First-principles data

r²SCAN+U gives Ba2LaFeO6 (Fm-3m) a modulus of rigidity of 59.2 GPa, a Young modulus of 154 GPa, a Poisson's ratio of 0.30, a D_calc of 6.32 g/cc, a bulk modulus of 131 GPa and a universal anisotropy index (5G_V/G_R + K_V/K_R − 6) of 0.57. r2SCAN meta-GGA predicts that Ca2MnAlS5 (Cmc2_1) has a modulus of rigidity of 26.4 GPa, a Young modulus of 67.6 GPa, a Poisson's ratio of 0.28, a D_calc of 2.86 g/cc, a bulk modulus of 50.4 GPa and a universal anisotropy index (5G_V/G_R + K_V/K_R − 6) of 0.84. r2SCAN meta-GGA predicts that LiSi8As3 (P21/m) has a modulus of rigidity of 35 GPa and a Young modulus of 85 GPa. r2SCAN meta-GGA gives CaAu2GaAl (P4/nmm) a modulus of rigidity of 27.7 GPa, a Young modulus of 75.1 GPa, a Poisson's ratio of 0.36, a D_calc of 8.74 g/cc, a bulk modulus of 86.9 GPa and a universal anisotropy index (5G_V/G_R + K_V/K_R − 6) of 0.19. r2SCAN meta-GGA predicts that orthorhombic zirconium ruthenium phosphide has a modulus of rigidity of 115 GPa, a Young modulus of 295 GPa, a Poisson's ratio of 0.28, a D_calc of 8.10 g/cc, a bulk modulus of 221 GPa and a universal anisotropy index (5G_V/G_R + K_V/K_R − 6) of 0.10. r2SCAN meta-GGA gives NbAuGaAl (Pmmm) a modulus of rigidity of 67.7 GPa, a Young modulus of 177 GPa, a Poisson's ratio of 0.31, a D_calc of 9.94 g/cc, a bulk modulus of 154 GPa and a universal anisotropy index (5G_V/G_R + K_V/K_R − 6) of 0.34. r2SCAN meta-GGA predicts that PdAgSn2 (P-3m1) has a modulus of rigidity of 22.9 GPa, a Young modulus of 63.1 GPa, a Poisson's ratio of 0.38, a D_calc of 8.70 g/cc, a bulk modulus of 84.7 GPa and a universal anisotropy index (5G_V/G_R + K_V/K_R − 6) of 3.5. r²SCAN+rVV10 gives LiBe2GaSe4 (I-42m) a modulus of rigidity of 34 GPa and a Young modulus of 87 GPa.